Simulation summary

AsTeI [C2/m] / r²SCAN+rVV10 / mh* along the heaviest direction: 1.81 m₀ / separation ΔE between the top valence band and the next lower band at the hole band edge: 0.31 eV / minimum energy separation to the next conduction band for states near the CBM: 0.96 eV / minimum splitting between the top two valence bands near the VBM: 0.26 eV / max(⟨me*⟩, ⟨mh*⟩): 0.98 m₀ / electron–hole directional contrast: 5.0
Cs2Sn2O3 [C2/c] / r²SCAN+rVV10 / mh* along the heaviest direction: 0.40 m₀ / separation ΔE between the top valence band and the next lower band at the hole band edge: 0.76 eV / minimum energy separation to the next conduction band for states near the CBM: 0.32 eV / minimum splitting between the top two valence bands near the VBM: 0.64 eV / max(⟨me*⟩, ⟨mh*⟩): 0.35 m₀